Calculated properties

formula; space group; system; theory; remark; result
a-Al25.7Mg7.2B5.9Si3.4O50.9N6.9; -; -; r²SCAN+rVV10; a learned potential made the glass; "specific heat capacity in the harmonic approximation at 500 K 1.05 J/g·K; specific heat capacity in the harmonic approximation at 600 K 1.11 J/g·K"
SrSiN2; P21/c; -; DFT-r2SCAN; -; "G 38.7 GPa; tensile modulus 104 GPa; transverse contraction ratio 0.34; density 4.33 g cm⁻³; hydrostatic bulk modulus 107 GPa; universal anisotropy 2.6"
C9H7ClO2; P21/c; -; DFT-r2SCAN; -; band gap Eg neglecting spin-orbit coupling (r2SCAN) 4.61 eV
MnNi3Se4; P-43m; -; optB86b-vdW; doubtful: it includes the strain energy of another functional's geometry; formation energy from the elements -0.33 eV per atom
CeLi2In; Fm-3m; -; DFT (LDA); -; magnetic moment per atom 0.22 Bohr magnetons per atom
Mo2O4(P2O7); Pnma; N incorporated on the O sublattice (NO), site 4c at 0.41 0.25 0.86; r²SCAN with HSE06 band edges; -; zero-phonon energy for hole capture at a centre of charge -1 2.21 eV
CaCo4O8; C2/m; -; r²SCAN+U; -; "number of 3d electrons per cobalt atom in filled states 7.0; Co 3d-band center vs. VBM (occupied states) -2.81 eV; number of 2p electrons per oxygen atom in filled states 4.9; O 2p-band center vs. VBM (occupied states) -3.21 eV"
Ni2FeO2(BO3); Pbam; -; r²SCAN+U; -; magnetic moment per atom 0.33 Bohr magnetons per atom
Cd5SeTe4; I-4m2; -; Stillinger-Weber (force field); without LO-TO splitting; highest-frequency Γ mode without LO–TO splitting 237 1/cm
TlCrS2; R3m; -; DFT-HSE06; -; computed minimum vertical gap between the valence and conduction bands 2.00 eV
NbVW; P-3m1; +3.6% shear strain between [0001] and [1-100]; SevenNet-0 (machine-learned potential); -; lowest zone-centre optic mode frequency (negative when imaginary) 75.27 1/cm
Ca3Ag2Au; P4/mmm; -; DFT-r2SCAN; -; "absorptive part of the interband relative permittivity at 0.5 eV 10; absorptive part of the interband relative permittivity at 0.75 eV 4.2; absorptive part of the interband relative permittivity at 1 eV 3.3; absorptive part of the interband relative permittivity at 1.25 eV 3.6; absorptive part of the interband relative permittivity at 1.5 eV 6.1; absorptive part of the interband relative permittivity at 2 eV 6.7"